Calculated properties

[r2SCAN+rVV10] GeP2 (space group Pbam), at 300 K: force from third-order IFCs as % of that from second-order IFCs at classical thermal displacements = 14, four-phonon scattering as a percentage of all scattering of heat-carrying phonons = 6, percentage of lattice thermal conductivity from wave-like tunnelling = 0.00
[DFT (r2SCAN)] Ti2WFe5B2 (space group P4/mbm): Drude plasma energy ħΩ_p = 0.78 eV, RMS Fermi velocity = 1.98 ×10⁵ m/s, product of resistivity and mean free path = 169 ×10⁻¹⁶ Ω m², minimum plasma frequency = 0.76 eV, maximum Drude plasma frequency = 0.79 eV, resistivity–mean free path product along the best axis = 164 ×10⁻¹⁶ Ω m²
[BEEF-vdW] V3Mn4Si (space group R-3m, no. 166), lead on the silicon site, substitution level 1/4 (remark: doubtful: it includes the strain energy of another functional's geometry): substitution energy E_sub = 4.24 eV
[DFT (r2SCAN)] BaGe7P12 (space group R-3, no. 148): elastic stiffness C15 = -6.9 GPa
[PET-OMAD-S (machine-learned potential)] Pb2CaAsBr2Cl (space group P4/mmm, no. 123), with the lattice vectors of Pb2CaSbBr2Cl (remark: without LO-TO splitting): highest-frequency Γ mode without LO–TO splitting = 127 cm-1
[hybrid DFT (HSE06)] La8Ge5Si (space group I-4): theoretical E_gap = 0.00 eV
[DFT (r2SCAN)] Cu3MgFe2O8 (space group R-3m, no. 166): magnetic moment per atom = 0.36 Bohr magnetons per atom
[DFT (r2SCAN)] Mn3Pt (space group I4/mmm, no. 139): Mn-3d N(E_F) per eV per Mn atom = 0.31, Pt-5d N(E_F) per eV per Pt atom = 0.11
[r2SCAN+D4] Te2Se (space group P63mc): shear modulus G = 13 GPa, E = 34 GPa
[DFT (r2SCAN)] ScRu2Al (space group Fm-3m), (110) surface: vacuum work function = 4.39 eV
[r2SCAN+U] Ni4TiGeO8 (space group F-43m, no. 216), (311) slab, a half-occupied layer of Ni termination above 4 O and Ti, from the bulk band edges: surface electron affinity = 2.79 eV
[DFT (r2SCAN)] penkvilksite-1M (Na2TiSi4O11·2H2O): magnitude of e²qQ/h at the Ti site = 21.3 MHz, maximum titanium nuclear quadrupole resonance (NQR) frequency = 4.08 MHz
[r2SCAN+U] Mg2CdPuO6 (space group R3): Cd 4d orbital occupancy per atom = 9.9, cadmium 4d band centre (filled states only, valence band top at zero) = -6.83 eV, Pu 6d orbital occupancy per atom = 1.6, plutonium 6d band centre (filled states only, valence band top at zero) = -3.93 eV, Pu 5f orbital occupancy per atom = 4.7, plutonium 5f band centre (filled states only, valence band top at zero) = -2.02 eV
[DFT (PBEsol)] Ba2SrS3 (space group P-3m1, no. 164): CBM effective mass = 0.42 mₑ
[DFT (r2SCAN)] YIrBi (space group P-62m): unscreened free-carrier plasma energy ħω_p = 2.28 eV, minimum principal-axis bare plasma energy ħω_p,min = 1.67 eV, lowest-energy plasmon = 14.44 eV, opaque-surface solar absorptance α_sol = 51 %, T_lum (film thickness 10 nm) = 31 %, hyperbolic bandwidth = 0.00 eV
[DFT (r2SCAN)] Ta2NiGe (space group P-1, no. 2): abs. cross section per particle volume (small sphere in water, 400–700 nm) = 12 μm²/μm³, abs. cross section per particle volume (small sphere in water, 700–1350 nm) = 4.9 μm²/μm³
[DFT (r2SCAN)] TiV2Se4 (space group C2/m, no. 12), calculated at 600 K: lattice thermal conductivity along the a axis within a single 100 nm grain = 2.0 W/(m·K), lattice thermal conductivity along the b axis within a single 100 nm grain = 2.7 W/(m·K), lattice contribution to the thermal conductivity along c within one grain of size 100 nm = 1.7 W/(m·K)
[MS2] Al2SiS (space group I-42d, no. 122): hole effective mass (harmonic mean over directions) = 0.651 mₑ
[DFT (r2SCAN)] Y5Ga2Sb (space group I4/mcm): atomic volume = 26.5 Å³ per atom
[r2SCAN+rVV10] Fm-3m CdF2(111) on Pm-3m KHgF3(100): work of separation = 0.674 J m-2, d_min (film–substrate) = 2.24 Å, interface dipole barrier = 0.614 eV
[DD-RSH-CAM] moganite (SiO2) (space group C2/c), O vacancy, site 8f at 0.21 0.43 0.69 (remark: further charges may be stable): trap level E_t − E_v (2+/0) = 4.56 eV, trap depth E_c − E_t (2+/0) = 6.32 eV
[DFT (r2SCAN)] La2FeAgC (space group P4/mmm, no. 123): N(E_F) = 0.58 per eV per atom
[DFT (r2SCAN)] Cs2EuF6 (space group P-3m1, no. 164): m(Eu) = 5.41 μB
[DFT (r2SCAN)] Ti5Co2Pd13 (space group P4/mmm, no. 123) (remark: the magnetic order is undecided): magnetic moment per atom = 0.00 Bohr magnetons per atom
[DFT (r2SCAN)] Gd2GeO5 (space group P21/c, no. 14), calculated at 300 K: phononic part of the thermal conductivity for heat flow along the crystallographic a axis = 1.7 W/(m·K), lattice thermal conductivity along the b axis = 2.4 W/(m·K), κ_L,c = 2.5 W/(m·K)
[DFT (r2SCAN)] CsSrTaO4 (space group P21/m, no. 11): atomic volume = 22.5 Å³ per atom
[DFT (r2SCAN)] LaAu4Si2 (space group Cmmm): Fermi-level density of states g(E_F) in the presence of SOC = 0.32 per eV per atom
[r2SCAN + SOC] Sr8CaP6 (space group R-3, no. 148), conduction electrons (remark: The undoped crystal's own electrons and holes change the coefficient by 10 μV/K or more up to 10¹⁸ per cm³ at 900 K, and the second set's often at heavier doping and lower temperature too. Those values hang on the gap, and on giving electrons and holes the same relaxation time. r2SCAN usually makes a gap too narrow. HSE06 gives these bands a gap of 1.23 eV): Seebeck coefficient (1e+18 cm⁻³ doping, 900 K) = -525 uV/K, Seebeck coefficient (1e+19 cm⁻³ doping, 900 K) = -400 uV/K, Seebeck coefficient (1e+20 cm⁻³ doping, 900 K) = -212 uV/K, Seebeck coefficient (1e+21 cm⁻³ doping, 900 K) = -70 uV/K
[DFT (r2SCAN)] Nd3NiGaSe7 (space group P63): atomic volume = 24.8 Å³ per atom
[DFT (r2SCAN)] Mg4HfPt15 (space group P4/mmm, no. 123): average QTAIM charge of Mg = 1.66 e, average QTAIM charge of Hf = 2.00 e, average QTAIM charge of Pt = -0.58 e
[DFT (r2SCAN)] β-Ti6Sn5: shear modulus G = 63 GPa, E = 158 GPa
[DFT (r2SCAN)] HfNiPtGa (space group F-43m, no. 216): shortest Hf–Ni bond length = 2.70 Å, shortest Hf–Pt bond length = 2.70 Å, shortest Ni–Ga bond length = 2.70 Å